crystal	symmetry	system	measured	theory	remark	result
C13H9BF2N2S	Cc	-	-	r2SCAN+rVV10	-	electron density of states mass 4.8 m_e; effective density of conduction states at 300 K 2.6e+20 per cm³; distance to the next conduction band 0.18 eV; hole mass 9.1 m_e; hole density of states mass 9.6 m_e; effective density of valence states at 300 K 7.5e+20 per cm³
HgIn2PbI3Cl	P-1	P1 order with 47% unlike pairs	-	PBEsol	-	hole mass (harmonic mean over directions) 0.289 m_e; energy relative to the Cm order with 42% unlike pairs 13.37 meV/atom
C2/m Ni<sub>3</sub>Sn<sub>4</sub> (001)/Amm2 BaTiO<sub>3</sub> (100) interface	-	-	-	r2SCAN+rVV10 with HSE06 band edges	this method failed a lab check: a barrier's change between two metals on one substrate	electron barrier 0.26 eV; hole barrier 3.25 eV
Ti4NbWAl6	C2/m	-	-	HSE06	-	lowest optical phonon at the zone centre (negative if imaginary) 35.65 cm⁻¹
MnBaSO	P2<sub>1</sub>/m	-1% biaxial strain in the (010) plane	-	HSE06	-	lattice constant a 4.048 Å; lattice constant b 6.180 Å; lattice constant c 6.723 Å; density 4.975 g/cm³; mean distance to the nearest neighbour 2.321 Å; shortest distance from Mn to its first shell of neighbours 1.988 Å
TaW5Mo4	P4/mmm	(110) surface, 6.7 Å film	-	rev-vdW-DF2	doubtful: it includes the strain energy of another functional's geometry	surface energy 3.52 J/m2
IrHfInO<sub>6</sub>	P4<sub>2</sub>nm	-	-	r2SCAN	-	Neel temperature 52 K; mean field temperature 82 K; Curie Weiss temperature -98 K; magnon bandwidth 24 meV; fastest magnon speed 10 km/s; slowest magnon speed 5.5 km/s
ReBa<sub>2</sub>LiN<sub>4</sub>	P2<sub>1</sub>/m	at 300 K	-	r2SCAN	-	frequency below which heat is carried in 100 nm grains (50%) 56 cm-1; frequency below which heat is carried in 100 nm grains (90%) 350 cm-1
NiBi2F8	C2/m	sheet, 2 layers	-	r2SCAN+rVV10	not the ground state	cleavage energy 0.38 J/m2
C<sub>10</sub>H<sub>13</sub>O<sub>11</sub>Pr	P-1	-	-	r2SCAN+rVV10	-	volume 9.4 Å³/atom
(010)-oriented Ga<sub>5</sub>Cu<sub>2</sub>Ba surface	Immm	17.7 Å film	-	HSE12s	-	density of states within about 0.2 eV of the Fermi level 0.282 states/eV per atom
Al<sub>5</sub>Rh<sub>2</sub>La	Immm	-	-	r2SCAN	-	mean Bader basin volume (La) 22.8 Å³; mean Bader basin volume (Rh) 34.6 Å³; mean Bader basin volume (Al) 10.8 Å³
Ti<sub>8</sub>Si	P-3m1	-	-	r2SCAN	-	density 4.61 g/cm³; energy above competing phases 53 meV/atom; cohesive energy 4.87 eV/atom; states at Fermi level 0.56 per eV per atom
B33 AlZr	-	-	band gap = 0 eV (metallic, no gap)	HSE06	-	calculated band gap 0.00 eV
TiN (110) contact to ZrS<sub>3</sub> monolayer	-	-	-	r2SCAN+rVV10	the sheet didn't stay whole	unrelaxed work of separation 2.710 J/m²; spacing 2.319 Å; work function of the contact 3.055 eV; change of vacuum level on adding the sheet 1.943 eV
hexagonal BN	-	Al<sub>i</sub> migration, triply positive	-	r2SCAN	-	migration barrier (within the (0 0 1) plane) 0.66 eV